Computed values

1. AlTa3(PO4)6 (space group R3, no. 146): DFT-r2SCAN specific heat at constant volume at 298 K 0.472 J/(g K)
2. RbAgHfF6 (space group P-31c, no. 163): r2SCAN with spin–orbit coupling spin splitting ΔE_VB 0.00 meV, α (VB spin splitting) 0.00 eV Å, SOC-induced conduction-band spin splitting 0.00 meV, k-linear conduction-band spin-splitting coefficient 0.00 eV Å
3. Pd(111)–Si2N2O(110) (sinoite structure) interface: r2SCAN+rVV10 with HSE06 band edges electron Schottky barrier 4.50 eV
4. ordered Hg0.2Zn0.8S0.6Se0.4 (space group Imm2, no. 44): DFT-r2SCAN harmonic mean of the directional hole effective masses 0.328 m0
5. Na2Zn2O3 (space group P21/c, no. 14): DFT-r2SCAN B/G 2.41, longitudinal sound velocity v_L 5.50 km/s, transverse speed of sound 2.84 km/s, mean sound velocity v_m 3.18 km/s, Debye temperature T_D 406 K, minimum lattice thermal conductivity κ_min 1.1 W/(m K)
6. K2NaZnH5 (space group I4/mcm, no. 140): DFT-HSE06 calculated E_g^dir 4.12 eV, calculated band-gap energy (incl. SOC) 4.04 eV
7. Nb3W (space group R-3m), (0001) surface, 5.6 Å film: SCAN+rVV10 (remark: doubtful: it includes the strain energy of another functional's geometry) surface energy σ 3.00 J/m²
8. NaP3O8 (space group C2/m), -1% uniaxial strain along [001]: GW (G0W0@HSE06) calculated E_g (direct) 8.983 eV
9. pyrophanite (manganese titanate), at 600 K: r2SCAN+U lattice contribution to the thermal conductivity 4.2 W/(m K), k_L (no isotope scattering) 4.2 W/(m K), lattice thermal conductivity at a grain size of 100 nm 3.3 W/(m K), lattice thermal diffusivity α_L 1.2 mm²/s, isochoric heat capacity per unit volume 3.53 MJ/(m³ K), anharmonic linewidth/frequency (heat-capacity-weighted, %) 5.6
10. Al5As3S3 (space group Pmm2, no. 25), missing As atom (VAs), site 1c at 0.5 0 0.26: r2SCAN with HSE06 band edges (remark: further charges may be stable) ZPL energy for electron capture by the +1 charge state 1.19 eV, relaxation energy for electron capture in charge state +1 0.67 eV, mean energy of the phonons coupled to electron capture by a center of charge +1 21 meV, lower limit of the Huang-Rhys parameter for electron capture at q = +1 32.4, classical NMP barrier (e⁻ capture, initial charge state +1) 0.10 eV, peak photon energy emitted if electron capture by the +1 charge state is radiative 0.53 eV
11. Sr4Ti3O10 (space group I4/mmm, no. 139), temperature: 300, mass of: Sr, mass: 40.1: Boltzmann equation in r2SCAN, with Sr's mass set to 40.1 κ_l,avg (300 K, BTE, r2SCAN, mass of one element modified) 4.23 W/(m K), lattice thermal conductivity along the most conductive direction at room temperature (BTE, r2SCAN, atomic mass of one element changed) 5.03 W/(m K), smallest principal component of the lattice thermal conductivity tensor at room temperature from the Boltzmann transport equation with r²SCAN and a modified mass for one element 2.62 W/(m K), ratio of maximum to minimum directional lattice thermal conductivity at room temperature from the Boltzmann transport equation with r2SCAN and an altered atomic mass for one element 1.92, isotopically pure average lattice thermal conductivity at room temperature (r2SCAN, BTE, one element's mass changed) 4.23 W/(m K), r²SCAN BTE mode-averaged phonon linewidth normalized by frequency at room temperature with mass substitution on one element 4.67 %
12. In4GaAlP6 (space group Cm, no. 8): PET-MAD-S 1.6 (machine-learned potential) θ_D^el 334.9 K
13. BiS2 (space group P21): r2SCAN and r2SCAN+rVV10 (remark: signs depend on the cell's orientation) electronic term of the EO tensor element r22 -2.87 pm/V, electronic term of the EO tensor element r61 -0.41 pm/V, electronic term of the EO tensor element r43 -1.00 pm/V, electronic term of the EO tensor element r12 -0.36 pm/V, electronic term of the EO tensor element r32 -0.99 pm/V, electronic term of the EO tensor element r52 0.00 pm/V
14. Ba2CuCoN2 (space group P21/c): DFT-r2SCAN (remark: the magnetic order is undecided) maximum atomic magnetic moment μ_max 1.50 μB, saturation magnetisation μ_0M_s 0.00 T
15. potassium hexafluoroaurate (space group R-3m, no. 166): DFT-r2SCAN B/G 2.23, longitudinal sound velocity v_L 2.69 km/s, transverse speed of sound 1.42 km/s, mean sound velocity v_m 1.59 km/s, Debye temperature T_D 192 K, minimum lattice thermal conductivity κ_min 0.50 W/(m K)
16. ErPS (space group Pnma, no. 62): DFT-HSE06 (remark: 4f levels left out) calculated band gap 0.68 eV
17. MgZn2Te3 (space group Cc): r2SCAN+rVV10 cell volume per atom 29.8 Å^3/atom
18. Ta2WSi6 (space group C222, no. 21): DFT-r2SCAN Fermi-level DOS including spin-orbit effects 0.25 per eV per atom, E_coh (SOC) 5.98 eV per atom
19. MgZrAg, (110) film, about 12 Å thick (on the ordered crystal's own axes), with Cu for the outermost Ag: DFT-HSE06 calculated band gap 0.00 eV
20. monoclinic ZrSe3(001)/orthorhombic CaZrO3(010): r2SCAN+rVV10 work of separation 0.418 J/m², shortest interatomic distance across the interface 3.10 Å, dipole potential step across the interface -0.260 eV
21. Ag2CoSn3Se8 (space group R-3m): DFT-r2SCAN D(E_F) 0.20 per eV per atom
22. La3O4I (space group P4/mmm, no. 123): DFT-PBEsol electron effective mass 2.58 m0
23. garnet-type Li3Nd3W2O12: DFT-r2SCAN E(VB) − E(VB−1) 0.00 eV
24. GaF3 (space group Cmcm), at 600 K: DFT-r2SCAN 50% thermal conductivity accumulation frequency at 100 nm grain size 75 cm^-1, 90% thermal conductivity accumulation frequency at 100 nm grain size 378 cm^-1
25. face-centered cubic palladium: LAK a-axis length 4.025 Å [experiment: a = 3.89 Å (fcc)]
26. cubic CsCl(110)/tetragonal BaS3(100), fit 2: r2SCAN+rVV10 work of separation 0.319 J/m², shortest interatomic distance across the interface 3.11 Å, dipole potential step across the interface -1.56 eV
27. Gd3Os4Ge13 (space group Pm-3n, no. 223): DFT-r2SCAN D(E_F) 0.36 per eV per atom
28. La4Co2ZnCd2 (space group Pm, no. 6), -3% biaxial strain in the (001) plane: DFT-r2SCAN largest Cd–ligand distance in the first coordination shell 3.431 Å, out-of-plane strain ε_⊥ for the (001) orientation 3.711 %
29. aluminum phosphate (space group Cmcm, no. 63): DFT (LDA) calculated E_g (direct) 5.378 eV
30. InGaSe (In fraction 0.104) (space group P63/mmc, no. 194), random solid solution: r2SCAN+rVV10 mean nearest-neighbor In–Ga bond distance 2.59 Å, mean nearest-neighbor In–Se bond distance 2.63 Å, mean separation between nearest-neighbor gallium atoms 2.44 Å, mean nearest-neighbor Ga–Se bond distance 2.46 Å
31. Rb3LiCo2F9 (space group P-1): r2SCAN+U cell volume per atom 13.7 Å^3/atom
32. Cs2KRh(CN)6 (space group P21/c, no. 14): DFT-r2SCAN C46 -0.6 GPa